First-principles data

formula & space group & theory & valence-band spin splitting [meV] & coefficient α of the SOC-induced valence-band spin splitting [eV Å] & spin-orbit-induced spin splitting in the conduction band [meV] & linear spin-splitting coefficient of the conduction band [eV Å] \\
\hline
C13H12AlCl3N2 & P-1 & r²SCAN with spin–orbit coupling & 0.00 & 0.00 & 0.00 & 0.00 \\
BrPoSc & Pmmn & r²SCAN with spin–orbit coupling & 0.00 & 0.00 & 0.00 & 0.00 \\